crystal & space group & method & result \\
\hline
HfCaSb2 & R3m & r²SCAN+rVV10 & formation energy relative to the convex hull 60 meV atom⁻¹; atomization energy per atom 4.47 eV/atom; total density of states (TDOS) at EF 0.23 per eV per atom; bare Sommerfeld coefficient 2.16 mJ/(mol K²); D_calc 6.85 g/cm3; ΔHf (incl. SOC) -0.854 eV/atom \\
ZnSrBa & I4mm & DFT-r2SCAN & formation energy relative to the convex hull 4 meV atom⁻¹; atomization energy per atom 1.91 eV/atom; total density of states (TDOS) at EF 0.71 per eV per atom; bare Sommerfeld coefficient 5.04 mJ/(mol K²); D_calc 3.95 g/cm3 \\